Computed values

SnScN2 (P4/mmm) by PET-OMAD-S (machine-learned potential) => unit-cell volume (4 atoms) 49.67 Å³
TaAgCs2S4 (Fddd) by HSEsol => unit-cell volume 2050 Å³, number of atoms in the cell 64, volume per atom 32.03 Å³
BeZn3Se4 (I-42m) by r2SCAN => unit-cell volume 337.6 Å³, number of formula units Z 2, volume per atom 21.10 Å³
AlGa4PAs4 (R3m) by SevenNet-0+D3(BJ) (machine-learned potential) => unit-cell volume (hexagonal axes) 668.4 Å³, number of formula units Z 3, volume per atom 22.28 Å³
NiMn2O8 (P-3) by r²SCAN+rVV10 => unit-cell volume (Z = 1) 140.3 Å³
CoC2N2S2 (C2/m) by rev-vdW-DF2 => unit-cell volume 206.3 Å³, number of atoms in the cell 14, volume per atom 14.74 Å³
Pb2Na2Cl3I3 (P-4m2) by PET-OMat-S+D3(BJ) (machine-learned potential) => unit-cell volume 423.6 Å³, number of formula units Z 1, volume per atom 42.36 Å³
CoNiB2 (Pmn21) by vdW-DF3-opt1 => unit-cell volume 61.96 Å³, number of formula units Z 2
InZn2PdSr (Imm2) by HSEsol => unit-cell volume 214.7 Å³, number of atoms in the cell 10, volume per atom 21.47 Å³
ThTe2Br2 (P-1) by rev-vdW-DF2 => unit-cell volume (10 atoms) 361.3 Å³
Sn2GaZnBa (I-4m2) by PBEsol => unit-cell volume (Z = 2) 260.6 Å³
HfOI2 (R3m) by r²SCAN+D3(BJ) => unit-cell volume (hexagonal axes, 12 atoms) 285.3 Å³
NbHfO4 (P21/c) by SevenNet-0 (machine-learned potential) => unit-cell volume 150.7 Å³, number of formula units Z 2
Co2AgTa (P4/mmm) by rSCAN => unit-cell volume 55.01 Å³, number of formula units Z 1, volume per atom 13.75 Å³
IrRh2W (Amm2) by r2SCAN => unit-cell volume 226.7 Å³, number of formula units Z 4
Mg3Cd3S2Se4 (P-3m1) by r2SCAN => unit-cell volume 250.1 Å³, number of formula units Z 1